Computed values

* CrPdAs [P-62m, hexagonal]: r2SCAN meta-GGA mean-field transition temperature T_MF 848 K, Weiss temperature θ_W 848 K, bandwidth of spin-wave excitations 237 meV
* BaLa2NiO5 [Immm, orthorhombic]: r2SCAN meta-GGA mean-field transition temperature T_MF 254 K, Weiss temperature θ_W -238 K, bandwidth of spin-wave excitations 71 meV, largest spin-wave velocity 42 km s⁻¹